PBEsol+DMFT gives TaVMo2 (No. 12) a linear specific heat coefficient γ of 9.148 mJ/(mol K²).

PBEsol+DMFT gives Cu2SnGaP4 (No. 82) a linear specific heat coefficient γ of 9.424 mJ/(mol K²).

r2SCAN predicts that CoNi15Al4 (No. 123) has an energy above the hull (EAH) of 5 meV/atom, an E_coh of 4.78 eV per atom, a density of states at the Fermi level of 0.57 per eV per atom, a band value of the electronic specific heat coefficient of 26.8 mJ/(mol K²) and a density ρ of 7.98 g/cc.

PET-OMAD-S (machine-learned potential) gives HfGeS (No. 129) an absolute entropy at 298.15 K of 90.75 J/(mol K).

r2SCAN+rVV10 gives a-B2O3 (remark: a learned potential made the glass) a phonon entropy S_ph (T = 300 K) of 1.61 k_B per atom and a zero-point vibrational energy (ZPVE) of 132 meV/atom.

r2SCAN predicts that Hg2Zn2OF6 (Fd-3m) has an isochoric molar heat capacity at 50 K of 64 J/(mol K), an isochoric molar heat capacity at 100 K of 136 J/(mol K), an isochoric molar heat capacity at 200 K of 212 J/(mol K), an isochoric molar heat capacity at 298 K of 242 J/(mol K), an isochoric molar heat capacity at 600 K of 265 J/(mol K) and an isochoric molar heat capacity at 1000 K of 271 J/(mol K).

r2SCAN gives MgPt7Ge2 (I4/mmm) an energy above the hull (EAH) of 0.0 meV/atom, an E_coh of 5.44 eV per atom, a density of states at the Fermi level of 0.49 per eV per atom, a band value of the electronic specific heat coefficient of 11.6 mJ/(mol K²), a density ρ of 15.9 g/cc and a SOC-corrected formation energy of -0.474 eV per atom.

r2SCAN gives ScMg2Au2 (No. 59) an energy above the hull (EAH) of 84 meV/atom, an E_coh of 3.44 eV per atom, a density of states at the Fermi level of 0.76 per eV per atom, a band value of the electronic specific heat coefficient of 8.90 mJ/(mol K²), a density ρ of 7.77 g/cc and a SOC-corrected formation energy of -0.612 eV per atom.

r2SCAN+rVV10 predicts that a-Sn–Zn–Hf–O (22.5 at.% Sn, 8.7 at.% Zn, 5.1 at.% Hf and 63.8 at.% O) (remark: a learned potential made the glass) has a phonon entropy S_ph (T = 300 K) of 2.47 k_B per atom and a zero-point vibrational energy (ZPVE) of 66.4 meV/atom.

r2SCAN gives BaMg6Zn2 (P4/mmm) an energy above the hull (EAH) of 28 meV/atom, an E_coh of 1.79 eV per atom, a density of states at the Fermi level of 0.49 per eV per atom, a band value of the electronic specific heat coefficient of 10.35 mJ/(mol K²) and a density ρ of 3.12 g/cc.

r2SCAN gives Sc3PdPtIn3 (No. 174) an energy above the hull (EAH) of 0.0 meV/atom, an E_coh of 4.50 eV per atom, a density of states at the Fermi level of 0.54 per eV per atom, a band value of the electronic specific heat coefficient of 10.16 mJ/(mol K²), a density ρ of 7.99 g/cc and a SOC-corrected formation energy of -0.864 eV per atom.

r2SCAN predicts that MgAgIn (No. 187) has an energy above the hull (EAH) of 54 meV/atom, an E_coh of 2.43 eV per atom, a density of states at the Fermi level of 0.28 per eV per atom, a band value of the electronic specific heat coefficient of 1.98 mJ/(mol K²) and a density ρ of 6.57 g/cc.

r2SCAN, quasi-harmonic to first order, at constant pressure, with the electrons' part, if any gives phosphorus oxynitride (PON) (No. 217) a C_p(300 K) from r2SCAN of 41.7 J/(mol K).

r2SCAN gives PdPtAgIn (Pmmm) an energy above the hull (EAH) of 12 meV/atom, an E_coh of 4.16 eV per atom, a density of states at the Fermi level of 0.21 per eV per atom, a band value of the electronic specific heat coefficient of 1.96 mJ/(mol K²), a density ρ of 13.09 g/cc and a SOC-corrected formation energy of -0.381 eV per atom.

r2SCAN gives BaCa4Mg2 (Cmmm) an energy above the hull (EAH) of 94 meV/atom, an E_coh of 1.93 eV per atom, a density of states at the Fermi level of 1.11 per eV per atom, a band value of the electronic specific heat coefficient of 18.27 mJ/(mol K²) and a density ρ of 1.95 g/cc.

r2SCAN gives Y2CoNiC (No. 123) an energy above the hull (EAH) of 85 meV/atom, an E_coh of 5.33 eV per atom, a density of states at the Fermi level of 0.39 per eV per atom, a band value of the electronic specific heat coefficient of 4.55 mJ/(mol K²) and a density ρ of 5.93 g/cc.

r2SCAN gives bulk Ag9In4 an excess volume relative to the pure elements of -6.21 %, a ΔH_f of -70.3 kJ/mol, a reaction energy for formation from competing phases of -18 kJ/mol, a modulus of elasticity in tension of 99.8 GPa, a bulk modulus B of 88 GPa and a shear modulus of 38 GPa.

r2SCAN gives Sc2Pd4ZnIn (No. 166) an energy above the hull (EAH) of 14 meV/atom, an E_coh of 4.37 eV per atom, a density of states at the Fermi level of 0.51 per eV per atom, a band value of the electronic specific heat coefficient of 9.52 mJ/(mol K²) and a density ρ of 8.70 g/cc.

PBEsol+DMFT gives a two-dimensional (2D) nanosheet of VSn2Se6 (No. 148) (2 ML) (remark: not the ground state) a linear specific heat coefficient γ of 8.496 mJ/(mol K²).

PET-OMAD-S (machine-learned potential) gives Ge3SnO8 (No. 12) a lowest Γ-point phonon frequency excluding acoustic modes (imaginary reported as negative) of 136.8 1/cm, a mean linear thermal expansivity at 300 K of 5.470 ×10⁻⁶ K⁻¹, a Gruneisen gamma at 300 K of 1.144, a C_p at 300 K of 215.6 J/(mol K) and an absolute entropy at 298.15 K of 185.0 J/(mol K).

r2SCAN predicts that BaPd2Si (No. 63) has an energy above the hull (EAH) of 23 meV/atom, an E_coh of 4.46 eV per atom, a density of states at the Fermi level of 0.39 per eV per atom, a band value of the electronic specific heat coefficient of 3.72 mJ/(mol K²) and a density ρ of 6.95 g/cc.

PBEsol+DMFT gives VMnCoPd (Pmmm) a linear specific heat coefficient γ of 44.08 mJ/(mol K²).

r2SCAN gives ThIrGa (P-62m) a S_vib(50 K) of 19.2 J/(mol K), a S_vib(100 K) of 53.1 J/(mol K), a S_vib(200 K) of 98.7 J/(mol K), a S_vib(298 K) of 127.5 J/(mol K), a S_vib(600 K) of 179.1 J/(mol K) and a S_vib(1000 K) of 217.2 J/(mol K).

r2SCAN predicts that Nb12Au3Al (No. 47) has an energy above the hull (EAH) of 6 meV/atom, an E_coh of 5.85 eV per atom, a density of states at the Fermi level of 1.39 per eV per atom, a band value of the electronic specific heat coefficient of 52.3 mJ/(mol K²), a density ρ of 10.17 g/cc and a SOC-corrected formation energy of -0.188 eV per atom.

PBEsol+DMFT predicts that a (001)-oriented slab of Hf2CoNi6 (around 12 Å in thickness, indices relative to the ordered structure's axes, outermost Ni exchanged for Pd) has a linear specific heat coefficient γ of 28.998 mJ/(mol K²).

PBEsol+DMFT predicts that Ta3Mo (No. 225) has a linear specific heat coefficient γ of 10.376 mJ/(mol K²).

r2SCAN predicts that Ca2BN2F (No. 62) has an isochoric molar heat capacity at 50 K of 13.2 J/(mol K), an isochoric molar heat capacity at 100 K of 49.2 J/(mol K), an isochoric molar heat capacity at 200 K of 93.6 J/(mol K), an isochoric molar heat capacity at 298 K of 112.2 J/(mol K), an isochoric molar heat capacity at 600 K of 133.8 J/(mol K) and an isochoric molar heat capacity at 1000 K of 142.2 J/(mol K).

r2SCAN+rVV10 gives Cs3Ce3SnSe8 (R-3m) an energy above the hull (EAH) of 51 meV/atom, an E_coh of 4.37 eV per atom, a density of states at the Fermi level of 0.91 per eV per atom, a band value of the electronic specific heat coefficient of 32.2 mJ/(mol K²), a density ρ of 4.88 g/cc and a SOC-corrected formation energy of -1.671 eV per atom.

r2SCAN gives HfZrPd4In2 (P-6m2) an energy above the hull (EAH) of 65 meV/atom, an E_coh of 4.83 eV per atom, a density of states at the Fermi level of 0.58 per eV per atom, a band value of the electronic specific heat coefficient of 10.88 mJ/(mol K²), a density ρ of 10.41 g/cc and a SOC-corrected formation energy of -0.678 eV per atom.

r2SCAN gives CrNi5Al6 (No. 65) an energy above the hull (EAH) of 56 meV/atom, an E_coh of 4.58 eV per atom, a density of states at the Fermi level of 0.36 per eV per atom, a band value of the electronic specific heat coefficient of 10.2 mJ/(mol K²) and a density ρ of 5.75 g/cc.

r2SCAN predicts that Pd14PtCu (No. 38) has an energy above the hull (EAH) of 20 meV/atom, an E_coh of 4.19 eV per atom, a density of states at the Fermi level of 1.19 per eV per atom, a band value of the electronic specific heat coefficient of 45.0 mJ/(mol K²), a density ρ of 12.25 g/cc and a SOC-corrected formation energy of -0.007 eV per atom.

r2SCAN predicts that VNi7As2 (No. 139) has an energy above the hull (EAH) of 49 meV/atom, an E_coh of 4.49 eV per atom, a density of states at the Fermi level of 0.62 per eV per atom, a band value of the electronic specific heat coefficient of 14.7 mJ/(mol K²) and a density ρ of 8.26 g/cc.